Computed values

RhSi$_3$As$_3$ (Cm, #8)
functional: r2SCAN+rVV10
mass density: 5.32 g/cc
E$_{hull}$ (compound itself excluded from the hull): -14 meV atom⁻¹
cohesive energy: 4.55 eV atom⁻¹

scandium niobium boride (ScNbB$_4$) (P6/mmm, #191)
functional: r²SCAN
mass density: 5.27 g/cc
cohesive energy: 6.81 eV atom⁻¹
N(E$_F$): 0.15 per eV per atom

tetragonal CoSe (P4/nmm, #129)
functional: r²SCAN
mass density: 5.92 g/cc
E$_{hull}$ (compound itself excluded from the hull): 94 meV atom⁻¹
cohesive energy: 3.84 eV atom⁻¹
N(E$_F$): 0.78 per eV per atom
experiment: CoSe (B8, P63/mmc): density = 7.647 g/cm³; CoSe (P63/mmc): cohesive energy = 721 kJ/mol (heats of formation)

cesium potassium iridium bromide (Cs$_2$KIrBr$_6$) (Fm-3m, #225)
functional: r²SCAN
mass density: 4.60 g/cc
E$_{hull}$ (compound itself excluded from the hull): 19 meV atom⁻¹
cohesive energy: 3.12 eV atom⁻¹

LuCoSn (Pnma)
functional: r²SCAN
mass density: 9.84 g/cc
E$_{hull}$ (compound itself excluded from the hull): 5 meV atom⁻¹
cohesive energy: 4.55 eV atom⁻¹
N(E$_F$): 0.57 per eV per atom

calcium copper magnesium oxide (CaCu$_4$MgO$_8$) (I-4, #82)
functional: r²SCAN
mass density: 5.18 g/cc
E$_{hull}$ (compound itself excluded from the hull): 14 meV atom⁻¹
cohesive energy: 4.39 eV atom⁻¹

MnPdP (P-62m)
functional: r²SCAN
mass density: 7.34 g/cc
cohesive energy: 4.11 eV atom⁻¹
N(E$_F$): 0.30 per eV per atom

MgTiCo4B4 (P4/mmm)
functional: r²SCAN
mass density: 6.14 g/cc
E$_{hull}$ (compound itself excluded from the hull): 100 meV atom⁻¹
cohesive energy: 5.36 eV atom⁻¹
N(E$_F$): 0.46 per eV per atom

rocksalt NaBr
functional: r²SCAN
mass density: 3.25 g/cc
cohesive energy: 3.01 eV atom⁻¹
experiment: density = 3.203 g/cm³ (cubic, 298 K), cohesive energy = 581 kJ/mol (heats of formation)

BaSc2F8 (C2/m)
functional: r²SCAN
mass density: 4.65 g/cc
cohesive energy: 5.81 eV atom⁻¹

lanthanum phosphide (La$_3$P$_2$) (Immm, #71)
functional: r2SCAN+rVV10
mass density: 5.02 g/cc
E$_{hull}$ (compound itself excluded from the hull): 64 meV atom⁻¹
cohesive energy: 5.36 eV atom⁻¹
N(E$_F$): 0.72 per eV per atom

sodium barium nitride (Na$_3$Ba$_2$N) (P-3m1, #164)
functional: r²SCAN
mass density: 2.66 g/cc
E$_{hull}$ (compound itself excluded from the hull): 5 meV atom⁻¹
cohesive energy: 2.31 eV atom⁻¹
N(E$_F$): 0.50 per eV per atom